First-principles data

coesite (silica) in C2/c by DFT (r2SCAN) => formation energy from the elements -3.01 eV per atom; vs observed: formation enthalpy = -216.4 kcal/mol (coesite)
V5C2 in P-1 by OFR2 => formation energy from the elements -0.44 eV per atom
vanadium nickel boride VNi2B4 in Immm by DFT (r2SCAN) => formation energy from the elements -0.48 eV per atom
gold silicide AuSi in Imma by r²SCAN+rVV10 => formation energy from the elements 0.12 eV per atom
ordered YGa0.5Al1.5 in Pmm2 by DFT (r2SCAN) => formation energy from the elements -0.59 eV per atom
PrTiGe in P4/nmm by DFT (r2SCAN) => formation energy from the elements -0.73 eV per atom
PtCu6 intermetallic in R-3 by WC => formation energy from the elements -0.07 eV per atom
CuGeAsSe in Pmn21 by hybrid DFT (HSE06) => formation energy from the elements -0.24 eV per atom
BaPdPtIn2 intermetallic in P4/nmm by DFT (r2SCAN) => formation energy from the elements -0.76 eV per atom
HfZrCB in P4/mmm by SCAN (remark: doubtful: it includes the strain energy of another functional's geometry) => formation energy from the elements -0.72 eV per atom
sodium neptunium titanium sulfide Na4Np3TiS8 in R-3m by DFT (r2SCAN) => formation energy from the elements -1.81 eV per atom
NbPt intermetallic in P4/mmm by hybrid DFT (HSE06) (remark: doubtful: it includes the strain energy of another functional's geometry) => formation energy from the elements -0.79 eV per atom
FeSb3O6 in Ia-3 by r²SCAN+U+rVV10 => formation energy from the elements -1.16 eV per atom
K3HF2 in P-3m1 by PET-MAD-S 1.6 (machine-learned potential) => formation energy from the elements -2.08 eV per atom
PdTe2 in P-3m1 by DFT (PBEsol) => formation energy from the elements -0.37 eV per atom; vs observed: formation enthalpy = -75.75 kJ/mol, or -0.2617 eV/atom (298.15 K, solution calorimetry)
cesium actinium manganese sulfide CsAcMnS4 in P21/m by r²SCAN+rVV10 => formation energy from the elements -1.55 eV per atom
cubic Laves phase ytterbium dialuminide by PBE+D3 => formation energy from the elements -0.44 eV per atom
RbKPdBr3Cl in Pm by PET-MAD-S 1.6 (machine-learned potential) => formation energy from the elements -1.51 eV per atom
cesium lithium uranium telluride Cs2Li2UTe4 in C2/m by r²SCAN+rVV10 => formation energy from the elements -1.26 eV per atom
Ba8RhPdAu2 intermetallic in P2/m by DFT (r2SCAN) => formation energy from the elements -0.47 eV per atom
Zn2MoO4(SO3) in P21 by DFT (r2SCAN) => formation energy from the elements -1.70 eV per atom
LiSc2In intermetallic in Cmcm by r²SCAN+rVV10+SOC => formation energy from the elements -0.31 eV per atom
Ag5Zn intermetallic in R-3c by DFT (r2SCAN) => formation energy from the elements -0.01 eV per atom
cubic Laves phase CaPd2 by DFT (r2SCAN) => formation energy from the elements -0.72 eV per atom